Y2Pt6CuB (R-3m); r²SCAN; 400–700 nm absorption cross section per volume of a sphere in water in the small-particle limit: 16 μm²/μm³; 700–1350 nm absorption cross section per volume of a sphere in water in the small-particle limit: 5.2 μm²/μm³
HfTa2 (P63/mmc); r²SCAN; 400–700 nm absorption cross section per volume of a sphere in water in the small-particle limit: 10 μm²/μm³; 700–1350 nm absorption cross section per volume of a sphere in water in the small-particle limit: 4.6 μm²/μm³